First-principles data

When Sc8Mn3SnN2 (Amm2) is calculated with GGA-PBEsol (remark: another spin order may be lower), the total magnetic moment is 7.18 μB per formula unit.

When RbLiSnO2 (C2/m, No. 12) is calculated with r²SCAN+rVV10, the total magnetic moment is 0.00 μB per formula unit.

We ran GGA-PBEsol on VAlO3 (Pnma) and found that its total magnetic moment is 2.0 μB per formula unit.

We ran r²SCAN+rVV10 on BiBr (C2/m, No. 12) and found that its total magnetic moment is 0.00 μB per formula unit.

When Rb2P2MnS6 (P21/c, No. 14) is calculated with GAM (remark: other calculations of this phase find no net moment), the total magnetic moment is 5.00 μB per formula unit.

We ran DFT-LDA on RbMnP (P4/nmm, No. 129) (remark: other calculations of this phase find no net moment) and found that its total magnetic moment is 1.68 μB per formula unit.

We ran r²SCAN+U+rVV10 on Mn2CrI6 (Pnnm) and found that its total magnetic moment is 0.00 μB per formula unit.

When MnIr2 (Pnma, No. 62) is calculated with r²SCAN, the total magnetic moment is 0.00 μB per formula unit.

We ran BLYP on Ti3WO8 (Immm, No. 71) (remark: another spin order may be lower) and found that its total magnetic moment is 0.95 μB per formula unit.

When nitratine (NaNO3) (R-3c) is calculated with r²SCAN+rVV10, the total magnetic moment is 0.00 μB per formula unit.

We ran r²SCAN+rVV10 on CsCrCl3 (Pm-3m, No. 221) and found that its total magnetic moment is 4.0 μB per formula unit.

When BaSr2TcO6 (Pc, No. 7) is calculated with r²SCAN, the total magnetic moment is 1.0 μB per formula unit.

We ran r²SCAN+rVV10 on huntite-type YGa3(BO3)4 (R32) and found that its total magnetic moment is 0.00 μB per formula unit.

When K2HfTe2Cl (P63/mmc, No. 194) is calculated with r²SCAN+rVV10 (remark: the magnetic order is undecided), the total magnetic moment is 0.16 μB per formula unit.

We ran r²SCAN on Ti4Mn3Pt (Pmmm) and found that its total magnetic moment is 0.87 μB per formula unit.

We ran HSE on Na7Lu8AuS16 (C2, No. 5) and found that its total magnetic moment is 0.00 μB per formula unit.